Computed values

We ran DFT-r2SCAN on Sr2GeSe2S2 (space group Ama2) (remark: signs depend on the cell's orientation) and found that its second-order NLO tensor element d31 is 16.2 pm/V, its second-order NLO tensor element d32 is -15.9 pm/V and its second-order NLO tensor element d33 is -5.90 pm/V. When the GdB(0001) surface (space group R-3m, No. 166) is calculated with r²SCAN+rVV10, the work function is 3.70 eV. When IrPTe (space group P213) (at 600 K) is calculated with DFT-r2SCAN, the lattice thermal conductivity κL is 18 W m-1 K-1, the kL (no isotope scattering) is 19 W m-1 K-1, the polycrystalline lattice thermal conductivity (100 nm grain size) is 9.8 W m-1 K-1, the lattice heat diffusivity is 8.3 mm²/s, the constant-volume heat capacity is 2.17 MJ/(m³ K) and the specific-heat-weighted anharmonic phonon linewidth in percent of frequency is 0.47. We ran DFT (LDA) on Y2CuGa (space group Fm-3m) and found that its average volume per atom is 20.5 Å^3/atom. When Sr5Mg24Ge18 (space group Cmmm, No. 65) is calculated with DFT (LDA), the incompressibility is 54 GPa. When MnIrSn (space group F-43m, No. 216) is calculated with DFT-r2SCAN, the m_spin(Mn) is 3.91 Bohr magnetons. When CaRhBN (space group P4/nmm, No. 129) is calculated with DFT-r2SCAN, the C11 is 217 GPa, the C12 is 140 GPa, the C13 is 86.3 GPa, the C33 is 279 GPa, the C44 is 65.2 GPa and the C66 is 114 GPa. When F at the O position (FO) in CaCl2-type platinum(IV) oxide is calculated with DD-RSH-CAM (remark: further charges may be stable), the (+/0) defect level above the top of the valence band is 1.50 eV and the (+/0) defect level below the bottom of the conduction band is 0.52 eV. We ran DFT-r2SCAN on VMnFeAl (space group F-43m, No. 216) and found that its incompressibility is 115 GPa. When Au2ZnGa2 (space group P-3m1, No. 164) is calculated with DFT-r2SCAN, the electric field gradient Vzz at Zn is 6.18 ×10²¹ V/m², the quadrupole asymmetry parameter for zinc is 0.00, the absolute value of eQV_zz/h at the zinc nucleus is 18.2 MHz, the Zn NQR frequency ν_NQR (highest line) is 5.47 MHz, the electric field gradient Vzz at Ga is -4.54 ×10²¹ V/m² and the quadrupole asymmetry parameter for gallium is 0.00. When mobile electrons in copper(I) azide (space group I4_1/amd, No. 141) is calculated with HSE06+SOC, the Seebeck coefficient S at T = 600 K and doping concentration 1e+18 cm⁻³ is -551 μV K⁻¹, the Seebeck coefficient S at T = 600 K and doping concentration 1e+19 cm⁻³ is -359 μV K⁻¹, the Seebeck coefficient S at T = 600 K and doping concentration 1e+20 cm⁻³ is -203 μV K⁻¹ and the Seebeck coefficient S at T = 600 K and doping concentration 1e+21 cm⁻³ is -111 μV K⁻¹. We ran DFT-PBEsol on Ni3Cu2Al (space group C2/m, No. 12) and found that its lowest optical-branch frequency at the BZ center (negative for an imaginary mode) is 137.8 cm-1. When HfAuGeSi (space group P4/nmm, No. 129) is calculated with MN15-L, the DOS within ~0.4 eV of EF is 0.378 states/eV per atom. We ran r²SCAN with HSE06 band edges on Tm at the Ca position (TmCa) in Ca3Al2As4 (space group C2/c, No. 15) (4e position (0, 0.1, 0.25), grown under conditions most conducive to this defect) and found that its formation energy for EF in the middle of the band gap is 0.70 eV. We ran r²SCAN+U+rVV10 on K2CuBr4 (space group P4/mmm, No. 123) and found that its net magnetization is 0.00 μ_B/atom. When Lu(ClO4)3·3H2O (space group P-1, No. 2) is calculated with r²SCAN+rVV10, the Cl 3p electron count per atom (filled states) is 1.4, the DOS-weighted average of E − E_VBM over occupied Cl 3p states is -7.30 eV, the O 2p electron count per atom (filled states) is 4.7 and the DOS-weighted average of E − E_VBM over occupied O 2p states is -2.96 eV. When C18H10Cl2O2 (space group P-1, No. 2) is calculated with r²SCAN+rVV10, the C 2p electron count per atom (filled states) is 2.7, the DOS-weighted average of E − E_VBM over occupied C 2p states is -4.70 eV, the H 1s electron count per atom (filled states) is 0.7, the DOS-weighted average of E − E_VBM over occupied H 1s states is -5.61 eV, the O 2p electron count per atom (filled states) is 4.5 and the DOS-weighted average of E − E_VBM over occupied O 2p states is -3.66 eV. When a B-site vacancy (VB) in Ag2GaBS4 (space group I-4, No. 82) is calculated with r²SCAN with HSE06 band edges, the no. of unpaired electrons for defect charge +2 is 1, the no. of unpaired electrons for defect charge +1 is 0.00, the no. of unpaired electrons for defect charge -1 is 0.00 and the no. of unpaired electrons for defect charge -3 is 0.00. We ran r²SCAN+rVV10 on amorphous Ge–Sb–Se (18 at.% Ge, 26 at.% Sb and 56 at.% Se) (remark: a learned potential made the glass) and found that its vibrational specific heat (harmonic, T = 100 K) is 0.205 J g⁻¹ K⁻¹, its vibrational specific heat (harmonic, T = 150 K) is 0.239 J g⁻¹ K⁻¹, its vibrational specific heat (harmonic, T = 200 K) is 0.255 J g⁻¹ K⁻¹, its vibrational specific heat (harmonic, T = 250 K) is 0.264 J g⁻¹ K⁻¹, its vibrational specific heat (harmonic, T = 300 K) is 0.269 J g⁻¹ K⁻¹ and its vibrational specific heat (harmonic, T = 400 K) is 0.274 J g⁻¹ K⁻¹. We ran HSE06+BSE on TeO2 (space group C2/c) (+3% shear strain between [100] and [010]) (remark: doubtful: the k-points may have missed a band edge, or a crossing of bands) and found that its ground-state direct-exciton binding energy is 0.877 eV. When Tl4O3 (space group P21/m) is calculated with r²SCAN+rVV10, the C46 is 0.8 GPa. When NiPt5 (space group C2/m, No. 12) is calculated with DFT-r2SCAN, the Fermi-level density of states is 0.90 per eV per atom. When F vacancy in BaTi2F10 (space group C2/c) (site 8f at 0.08 0.36 0.55) is calculated with r²SCAN with HSE06 band edges (remark: further charges may be stable; Its formation energy is below zero at every Fermi level, so either the crystal takes up this defect in bulk, or a competing phase that would limit it isn't listed), the PL band width W(300 K) for hole capture by the 0 state is 0.78 eV. When Mg2SnGeN4 (space group Pc, No. 7) is calculated with DFT-PBEsol, the longitudinal sound velocity vl (polycrystalline) is 7.000 km s⁻¹, the polycrystalline shear wave velocity is 3.855 km s⁻¹ and the θD from elastic constants is 546.3 K.